crystal & space group & case & method & computed band-gap energy [eV] \\
\hline
antifluorite rubidium sulfide & - & uniaxially strained by +2.25% along [001], zero transverse strain & r2SCAN & 2.3 \\
Ca$_{2}$Rb$_{2}$TeO$_{6}$ & C2/m & - & HSE06 & 4.4 \\
GaAl3Sb4 & P3m1 & - & PW91 & 0.4 \\
cobalt oxide hydroxide (CoO(OH)) & R3m & - & HSE06+D3 & 4.1 \\